{"formula": "HgBa₂O₂At₂", "sg": "C2/m", "xc": "r2SCAN+rVV10", "energy above hull [meV/atom]": 0.0, "density [g/cm³]": 7.37, "formation energy with spin-orbit coupling [eV/atom]": -1.884}
{"formula": "BiCaRb", "sg": "P4/nmm", "xc": "r2SCAN+rVV10", "energy above hull [meV/atom]": 0.0, "cohesive energy [eV/atom]": 2.75, "density [g/cm³]": 4.40, "formation energy with spin-orbit coupling [eV/atom]": -0.864}
{"formula": "Cs2NbI2Br4", "sg": "I4/mmm", "xc": "r2SCAN+rVV10", "energy above hull [meV/atom]": 4, "cohesive energy [eV/atom]": 3.35, "density [g/cm³]": 4.64, "formation energy with spin-orbit coupling [eV/atom]": -1.441}
{"formula": "CrPdAgO₄", "sg": "Imma", "xc": "r2SCAN+U", "energy above hull [meV/atom]": 46, "density [g/cm³]": 6.60}
{"formula": "C₁₆H₁₄N₂O₂", "sg": "P1̄", "xc": "r2SCAN+rVV10", "energy above hull [meV/atom]": 213, "cohesive energy [eV/atom]": 5.14, "density [g/cm³]": 1.45}
{"formula": "MnHoTeO₆", "sg": "C2/c", "xc": "r2SCAN+U", "remark": "4f levels left out", "energy above hull [meV/atom]": 2, "density [g/cm³]": 6.64, "net moment without 4f moments [μB per formula unit]": 0.00, "formation energy with spin-orbit coupling [eV/atom]": -2.282}
{"formula": "Cs4CaSn3Cl12", "sg": "Im-3m", "xc": "r2SCAN+rVV10", "energy above hull [meV/atom]": 30, "cohesive energy [eV/atom]": 3.51, "density [g/cm³]": 3.39, "formation energy with spin-orbit coupling [eV/atom]": -1.931}
{"formula": "Ag₅CaF₈", "sg": "I4̄", "xc": "DFT (r2SCAN)", "energy above hull [meV/atom]": 20, "cohesive energy [eV/atom]": 3.52, "density [g/cm³]": 6.42}